Calculated properties

Calculations on ordered In0.25Al0.5Ga0.25P [Pmm2] with r2SCAN yield a low-frequency dielectric constant of 10.7.
Calculations on Li2Ag4P6O18·2H2O [P-1] with r²SCAN+SOC yield a spin splitting of the valence band of 0.00 meV, a valence-band spin-splitting constant of 0.00 eV Å, a spin splitting of the conduction band of 0.00 meV and a k-linear conduction-band spin-splitting coefficient of 0.00 eV Å.
Calculations on SrZnO2 [Pnma] with r2SCAN yield an enthalpy of formation of -2.33 eV/atom.
With r2SCAN, we obtain for CeHgOSb [P4/nmm] an electron effective mass of 0.52 mₑ.
With r2SCAN, we obtain for BaAlTaO5 [C2/c] a cell volume per atom of 14.1 A^3/atom.
Calculations on Cu2GeHgS2Se2 [C2] with r²SCAN+SOC (remark: The undoped crystal's own electrons and holes change the coefficient by 10 μV/K or more up to 10¹⁹ per cm³ at 300 K, up to 10²⁰ at 600 K and up to 10²⁰ at 900 K, and the second set's often at heavier doping and lower temperature too. Those values, of which some even have their sign reversed, hang on the gap, and on giving electrons and holes the same relaxation time. r2SCAN usually makes a gap too narrow. HSE06 gives these bands a gap of 0.74 eV) yield a largest principal value of the undoped σ/τ tensor at 300 K of 0.35 ×10¹⁸ per Ω m s, a largest principal value of the undoped σ/τ tensor at 600 K of 1.4 ×10¹⁸ per Ω m s, a largest principal value of the undoped σ/τ tensor at 900 K of 2.9 ×10¹⁸ per Ω m s, an electrical conductivity divided by relaxation time (undoped, second-best conducting axis, 300 K) of 0.24 ×10¹⁸ per Ω m s, an electrical conductivity divided by relaxation time (undoped, second-best conducting axis, 600 K) of 1.1 ×10¹⁸ per Ω m s and an electrical conductivity divided by relaxation time (undoped, second-best conducting axis, 900 K) of 2.6 ×10¹⁸ per Ω m s.
With r2SCAN, we obtain for Au2InLa5 [I4/mcm] a La 5d orbital occupancy per atom of 2.2, an occupied La 5d band center relative to the Fermi level of -1.55 eV, a La 4f orbital occupancy per atom of 0.1, an occupied La 4f band center relative to the Fermi level of -1.31 eV, an Au 5d orbital occupancy per atom of 9.5 and an occupied Au 5d band center relative to the Fermi level of -5.00 eV.
With r2SCAN, we obtain for AgO2Pd [Pmna] a calculated E_g (direct) of 0.29 eV.